Calculated properties

Calculations on Nb3Ga2 (space group P4/mbm, #127) with DFT-r2SCAN yield a formation energy of -0.45 eV/atom.
Calculations on Ti2CS (space group P63/mmc) with revPBE+D3 yield a formation energy of -1.43 eV/atom.
Calculations on LaFe2Ge (space group P63/mmc, #194) with DFT (LDA) yield a formation energy of -0.31 eV/atom.
With DFT-r2SCAN, we obtain for Zn2SSe (space group I41/amd, #141) a formation energy of -0.59 eV/atom.
With r2SCAN+rVV10, we obtain for Ni2TeS (space group P4/nmm, #129) a formation energy of -0.26 eV/atom.
With PET-OMAD-S (machine-learned potential), we obtain for Hf5NbRu4 (space group P4/mmm, #123) a formation energy of -0.60 eV/atom.
With DFT-HSE06, we obtain for CuGeP2 (space group I-42d, #122) a formation energy of -0.01 eV/atom.
With DFT-r2SCAN, we obtain for ScInS2 (space group R3m, #160) a formation energy of -1.49 eV/atom.
With DFT-r2SCAN, we obtain for Pd9In2Sn (space group P4/mmm, #123) a formation energy of -0.48 eV/atom.
With r2SCAN+rVV10, we obtain for SrS2 (strontium disulfide) (space group Immm, #71) a formation energy of -1.58 eV/atom.
Calculations on Ce4B4At5 (space group C2/m, #12) with r2SCAN+rVV10 yield a formation energy of -1.05 eV/atom.
With DFT-r2SCAN, we obtain for CsTl2ZnF5 (space group I4/mcm, #140) a formation energy of -2.35 eV/atom.
Calculations on KSbSeS (space group P-1, #2) with r2SCAN+rVV10 yield a formation energy of -0.84 eV/atom.
With DFT-r2SCAN, we obtain for Fe4Ir (space group I4/m, #87) a formation energy of -0.13 eV/atom.
With DFT-HSE06, we obtain for Ti3RuZn2 (space group P4/mmm, #123) (remark: doubtful: it includes the strain energy of another functional's geometry) a formation energy of -0.43 eV/atom.
With r2SCAN+rVV10, we obtain for Ba2YPaO6 (space group Fm-3m, #225) a formation energy of -3.66 eV/atom.
With r2SCAN+rVV10, we obtain for Tl2InI3 (space group Immm, #71) a formation energy of -0.62 eV/atom.
Calculations on HfWO4 (space group I-4m2, #119) with DFT-PBEsol yield a formation energy of -2.55 eV/atom.
With DFT-r2SCAN, we obtain for TlCuSe (space group P63/mmc, #194) a formation energy of -0.32 eV/atom. Experiment gives TlCuSe (P4/nmm) a formation enthalpy of -81.37 kJ/mol (298 K, EMF).
With DFT-r2SCAN, we obtain for RuPdZn2 (space group P4/mmm, #123) a formation energy of -0.23 eV/atom.
Calculations on Sr3Ag8Al3 (space group C2/m, #12) with DFT-r2SCAN yield a formation energy of -0.23 eV/atom.
With DFT-PBEsol, we obtain for MoPtNi2 (space group I-4m2, #119) a formation energy of -0.21 eV/atom.
With DFT-PBEsol, we obtain for Na2BaS2 (space group I4/mmm) a formation energy of -1.37 eV/atom.
With MACE-MPA-0 (machine-learned potential), we obtain for ScZrGe4 (space group F-43m, #216) a formation energy of -0.11 eV/atom.